First-principles data

CsSr2LaRu4Ir4Si4As4 (P4mm)
functional: DFT-r2SCAN
magnetic moment: 0.00 μB per formula unit